Q: What does r2SCAN give for hexagonal Li₅Hg₃ (P6₃/mcm, #193)?
A: The width of the hyperbolic range of photon energy is 0.00 eV, the chroma C* is 3, the lightness L* is 94, the redness a* is -2, the yellowness b* is 3 and the least plasma energy over polarisations is 4.80 eV.

Task: estimate the r2SCAN result for hexagonal CaCu₂Al₃ (P6/mmm, #191).
Answer: width of the hyperbolic range of photon energy 0.00 eV, chroma C* 2, lightness L* 84, redness a* 0.00, yellowness b* 2 and least plasma energy over polarisations 5.53 eV

Task: estimate the r2SCAN+rVV10 result for C49 HfSi₂.
Answer: width of the hyperbolic range of photon energy 0.00 eV, chroma C* 1, lightness L* 78, redness a* 0.00, yellowness b* 1 and least plasma energy over polarisations 2.69 eV

Q: What does r2SCAN give for tetragonal BaBiTe₃ (P4/nmm, #129)?
A: The width of the hyperbolic range of photon energy is 1.01 eV, the chroma C* is 6, the lightness L* is 82, the redness a* is -3, the yellowness b* is 5 and the least plasma energy over polarisations is 0.09 eV.

Task: estimate the r2SCAN+rVV10 result for tetragonal NaZnBi (P4/nmm, #129).
Answer: width of the hyperbolic range of photon energy 0.09 eV, chroma C* 8, lightness L* 76, redness a* -6, yellowness b* 5 and least plasma energy over polarisations 0.57 eV

Task: estimate the r2SCAN result for hexagonal Li₂Zn₃Ga (P6₃/mmc, #194).
Answer: width of the hyperbolic range of photon energy 0.00 eV, chroma C* 4, lightness L* 88, redness a* -4, yellowness b* 2 and least plasma energy over polarisations 5.10 eV

Task: estimate the r2SCAN result for orthorhombic CaW₂B₆ (Immm, #71).
Answer: width of the hyperbolic range of photon energy 0.00 eV, chroma C* 5, lightness L* 73, redness a* 0.00, yellowness b* 5 and least plasma energy over polarisations 4.11 eV

Task: estimate the r2SCAN+rVV10 result for cubic PtCdSn (F4̄3m, #216).
Answer: width of the hyperbolic range of photon energy 0.00 eV, chroma C* 37, lightness L* 83, redness a* 8, yellowness b* 36 and least plasma energy over polarisations 7.69 eV

Q: What does r2SCAN give for Pt5GeP (P4/mmm)?
A: The width of the hyperbolic range of photon energy is 0.00 eV, the chroma C* is 3, the lightness L* is 81, the redness a* is 1, the yellowness b* is -3 and the least plasma energy over polarisations is 3.13 eV.

Task: estimate the r2SCAN result for hexagonal Mg₂Ga (P6̄2m, #189).
Answer: width of the hyperbolic range of photon energy 0.00 eV, chroma C* 2, lightness L* 90, redness a* 0.00, yellowness b* -2 and least plasma energy over polarisations 3.88 eV

Task: estimate the r2SCAN result for cubic NaCa (Pm3̄m, #221).
Answer: width of the hyperbolic range of photon energy 0.00 eV and least plasma energy over polarisations 5.43 eV

Q: What does r2SCAN+rVV10 give for graphite (C) (P6₃/mmc, #194)?
A: The width of the hyperbolic range of photon energy is 0.00 eV, the chroma C* is 1, the lightness L* is 56, the redness a* is 1, the yellowness b* is 1 and the share of sunlight that a flat surface absorbs is 72 %.

Q: What does r2SCAN give for tetragonal Mg₄Hg₂In₂Te (I4/mmm, #139)?
A: The width of the hyperbolic range of photon energy is 0.00 eV, the chroma C* is 5, the lightness L* is 91, the redness a* is 5, the yellowness b* is 1 and the least plasma energy over polarisations is 4.47 eV.

Task: estimate the r2SCAN result for Pt5Zn3 (Cmmm).
Answer: width of the hyperbolic range of photon energy 0.00 eV, chroma C* 1, lightness L* 82, redness a* 0.00, yellowness b* -1 and least plasma energy over polarisations 4.87 eV

Q: What does r2SCAN give for cubic PdHgPb (F4̄3m, #216)?
A: The width of the hyperbolic range of photon energy is 0.00 eV, the chroma C* is 10, the lightness L* is 89, the redness a* is -1, the yellowness b* is 10 and the least plasma energy over polarisations is 6.99 eV.

Task: estimate the r2SCAN+rVV10 result for tetragonal BaTl₄Pb₄ (I4/mmm, #139).
Answer: width of the hyperbolic range of photon energy 0.00 eV, chroma C* 1, lightness L* 88, redness a* 0.00, yellowness b* -1 and least plasma energy over polarisations 3.60 eV